First-principles data

- Mg2TeS in P3m1, Dy on Mg's site, site 1a at 0 0 0: r2SCAN+rVV10 with HSE06 band edges (remark: further charges may be stable) E_ZPL (hole capture, initial charge 0) 2.25 eV, lattice relaxation energy for hole capture by the 0 charge state 0.49 eV, avg. phonon energy (h⁺ capture at q = 0) 30 meV, lower bound on the Huang–Rhys factor S for hole capture in charge state 0 16.5, classical NMP hole-capture barrier (initial charge state 0) 1.58 eV, vertical emission energy for radiative hole capture by the 0 state 1.76 eV
- GaNb2F11 in Ibam: r2SCAN shifted to the HSE06 gap E_onset (direct absorption, α = 1/μm) 3.89 eV, calculated excess of the optical onset over the energy gap 0.14 eV, E_onset (direct absorption, α = 10/μm) 4.08 eV, coefficient of direct absorption for 589 nm light 0.00 per μm, η_max of an ideal 0.5 μm thick solar cell (direct transitions only) 0.1 %
- Mg2TiZn6 in P6/mmm: r²SCAN magnetization 0.11 T, electron spin polarisation at εF -18 %
- Zr6N in P-3m1: r²SCAN V/N 20.4 Å^3/atom